TbSI (Cmcm) | DFT-PBE | theoretical density: 4.29 g/cm3 | energy relative to competing phases: -26 meV atom⁻¹; vs experiment: TbSI (hexagonal): density = 5.11 g/cm³ (X-ray density)